| Crystal | Symmetry | Method | Shear modulus G [GPa] | Young modulus [GPa] | Poisson ratio | Density [g/cm3] | Bulk modulus B [GPa] | Universal anisotropy |
|---|---|---|---|---|---|---|---|---|
| Au2Ag3Mg | R32 | r2SCAN meta-GGA | 30.5 | 83.7 | 0.37 | 11.8 | 109 | 0.54 |
| strontium gallate | P21/c | r2SCAN meta-GGA | 40.0 | 105 | 0.31 | 4.89 | 88.7 | 0.24 |